r2SCAN gives La4GaSi3 [Pmm2] a gallium 4p occupation number per atom of 2.1, a band center ε_4p − E_F of occupied Ga states of -1.98 eV, a silicon 3p occupation number per atom of 2.8 and a band center ε_3p − E_F of occupied Si states of -2.52 eV.
r2SCAN predicts that Sr2PbO4-type cadmium stannate has an oxygen 2p occupation number per atom of 5.2 and an O 2p-band center vs. VBM (occupied states) of -2.15 eV.
r2SCAN+rVV10 predicts that Bi6 Ni1 Pt1 [C2/m] has a bismuth 6p occupation number per atom of 3.2 and a band center ε_6p − E_F of occupied Bi states of -3.04 eV.
r2SCAN predicts that Ge4 Ho4 In1 Ni2 [C2/m] has a holmium 5d occupation number per atom of 2.2, a band center ε_5d − E_F of occupied Ho states of -2.61 eV, a nickel 3d occupation number per atom of 8.9, a band center ε_3d − E_F of occupied Ni states of -1.99 eV, an indium 5s occupation number per atom of 1.1 and a band center ε_5s − E_F of occupied In states of -6.10 eV.
r2SCAN gives NiPt2Te4 [C2/m] a nickel 3d occupation number per atom of 8.9, a band center ε_3d − E_F of occupied Ni states of -1.74 eV, a platinum 5d occupation number per atom of 8.8, a band center ε_5d − E_F of occupied Pt states of -4.02 eV, a tellurium 5s occupation number per atom of 1.9 and a band center ε_5s − E_F of occupied Te states of -12.19 eV.
r2SCAN gives Ca1 O12 P3 Sb1 Ti1 [R3c] a titanium 3d occupation number per atom of 1.9, a Ti 3d-band center vs. VBM (occupied states) of -4.31 eV, an antimony 5s occupation number per atom of 1.6, a Sb 5s-band center vs. VBM (occupied states) of -5.63 eV, an antimony 5p occupation number per atom of 1.4 and a Sb 5p-band center vs. VBM (occupied states) of -4.46 eV.
r2SCAN gives Ag1 Be1 O4 P1 [I-4] a silver 4d occupation number per atom of 9.9, an Ag 4d-band center vs. VBM (occupied states) of -1.23 eV, a phosphorus 3p occupation number per atom of 1.1, a P 3p-band center vs. VBM (occupied states) of -6.42 eV, an oxygen 2p occupation number per atom of 5.0 and an O 2p-band center vs. VBM (occupied states) of -3.98 eV.
r2SCAN predicts that SrAgIn2 [R-3m] has a silver 4d occupation number per atom of 9.8, a band center ε_4d − E_F of occupied Ag states of -5.00 eV, an indium 5s occupation number per atom of 1.4, a band center ε_5s − E_F of occupied In states of -5.14 eV, an indium 5p occupation number per atom of 2.5 and a band center ε_5p − E_F of occupied In states of -1.97 eV.
r2SCAN+rVV10 gives C32H28N2O6S2 [P-1] a carbon 2p occupation number per atom of 2.7, a C 2p-band center vs. VBM (occupied states) of -5.57 eV, a hydrogen 1s occupation number per atom of 0.7, a H 1s-band center vs. VBM (occupied states) of -5.99 eV, an oxygen 2p occupation number per atom of 4.4 and an O 2p-band center vs. VBM (occupied states) of -4.68 eV.
r2SCAN+U predicts that Cr1 O4 Re1 [C2/m] has a chromium 3d occupation number per atom of 4.1, a band center ε_3d − E_F of occupied Cr states of -3.71 eV, a rhenium 5d occupation number per atom of 4.4, a band center ε_5d − E_F of occupied Re states of -5.52 eV, an oxygen 2p occupation number per atom of 4.9 and a band center ε_2p − E_F of occupied O states of -5.43 eV.
r2SCAN+rVV10 gives C2H8Br2Si2 [Pbca] a silicon 3p occupation number per atom of 2.2, a carbon 2p occupation number per atom of 3.5, a hydrogen 1s occupation number per atom of 0.9, a H 1s-band center vs. VBM (occupied states) of -3.44 eV, a bromine 4p occupation number per atom of 5.4 and a Br 4p-band center vs. VBM (occupied states) of -1.33 eV.
r2SCAN predicts that Rh3Zn2Ge2 [R-3m] has a rhodium 4d occupation number per atom of 8.5, a band center ε_4d − E_F of occupied Rh states of -2.81 eV, a zinc 3d occupation number per atom of 10, a band center ε_3d − E_F of occupied Zn states of -7.18 eV, a germanium 4s occupation number per atom of 1.4 and a band center ε_4s − E_F of occupied Ge states of -9.57 eV.